Simulation summary

Y2HfRh2 [P4/mbm] | r²SCAN | nearest-neighbour bond length d(Hf–Rh) 2.72 Å | nearest-neighbour bond length d(Y–Rh) 2.88 Å
InTi₅Te₈ [C2/m] | r2SCAN+rVV10 | nearest-neighbour bond length d(Ti–Te) 2.69 Å | nearest-neighbour bond length d(In–Te) 3.62 Å